With r2SCAN, we obtain for SnLiCa (I4/mmm) a unit-cell volume of 312.4 Å³ and a number of formula units Z of 4.

With MACE-MPA-0 (machine-learned potential), we obtain for YSiGeTaO₈ (I4̄m2) a unit-cell volume of 285.9 Å³ and a number of formula units Z of 2.

With PBE, we obtain for Ga₄Fe₉LaB (I4/mcm) a unit-cell volume of 825.6 Å³ and a number of atoms in the cell of 60.

Calculations on AlHf₉Si₄ (Fmmm) with r2SCAN yield a unit-cell volume of 4146 Å³, a number of formula units Z of 16 and a volume per atom of 18.51 Å³.

Calculations on ScAuGe (P63mc) with PBEsol yield a unit-cell volume (Z = 2) of 109.2 Å³.

With r2SCAN, we obtain for Hf5Ag3 (P4/mmm) a unit-cell volume of 160.6 Å³ and a number of formula units Z of 1.

With SevenNet-0 (machine-learned potential), we obtain for SnMg₂Ge₂O₈ (C2/m) a unit-cell volume of 294.5 Å³ and a number of atoms in the cell of 26.

Calculations on Ni3Fe (Pmmn) with MEAM (force field) yield a unit-cell volume (Z = 2) of 90.14 Å³.

With optB86b-vdW, we obtain for cubic perovskite CaRbF₃ a unit-cell volume of 88.45 Å³ and a number of formula units Z of 1.

Calculations on Li₂Mo₂O₁₁Se₂ (Pmn2₁) with PBEsol yield a unit-cell volume of 2658 Å³, a number of formula units Z of 12 and a volume per atom of 13.03 Å³.

Calculations on CdSbS₂Br (C2/m) with r2SCAN yield a unit-cell volume of 505.6 Å³ and a number of formula units Z of 4.

Calculations on double perovskite IrLaBa₂O₆ (R3̄) with PBE yield a unit-cell volume (hexagonal axes) of 480.9 Å³ and a number of formula units Z of 3.

With SevenNet-0 (machine-learned potential), we obtain for BiIn₂ (P6/mmm) a unit-cell volume of 88.05 Å³ and a number of atoms in the cell of 3.

Calculations on Pd2Sn (P-62m) with PBEsol yield a unit-cell volume (Z = 3) of 149.5 Å³.

With HSE06, we obtain for Pb2SeO4F2 (C2/c) a unit-cell volume (Z = 4) of 563.5 Å³.

Calculations on BiZrLa (P4/nmm) with rVV10 yield a unit-cell volume (Z = 2) of 179.9 Å³.